Calculated properties

formula	symmetry	functional	result
Sc4GaCBi	Cmcm	DFT (r2SCAN)	unit cell volume 578.2 Å³; number of atoms in the cell 28; volume per atom 20.65 Å³
Ca3Cd	Fm-3m	DFT (LDA)	unit cell volume 469.0 Å³; number of formula units Z 4
Mg2Cu	Fddd	DFT (r2SCAN)	cell volume 847.2 Å³; number of formula units Z 16; volume per atom 17.65 Å³
Y2Ir2Cd	Immm	DFT (r2SCAN)	unit cell volume (10 atoms) 213.7 Å³
Al4PAs3	Pmm2	RPBE	cell volume 186.4 Å³; number of formula units Z 1
Ti3WAl2	P4/mmm	HSE12s	cell volume (Z = 1) 95.77 Å³
alpha-rhodium(III) oxide	-	PET-OMat (a learned potential that was trained on PBE), at its own relaxed structure and not DFT's	cell volume (hexagonal axes, Z = 6) 324.6 Å³
elpasolite Rb2KGaF6	Fm-3m	DFT (r2SCAN)	unit cell volume 679.2 Å³; number of atoms in the cell 40; volume per atom 16.98 Å³
Ca3PbSn2O9	P-3m1	DFT (r2SCAN)	unit cell volume (15 atoms) 206.0 Å³
A7 antimony	-	PBE+rVV10L	volume of the conventional unit cell (hexagonal axes, 6 atoms) 186.2 Å³
BiGaSe2Te	P3m1	r2SCAN+D3(BJ)	cell volume V (Z = 3) 405.7 Å³
Fe4Si3Ge5	C2	hybrid DFT (HSE06)	volume of the unit cell 369.6 Å³; number of formula units Z 2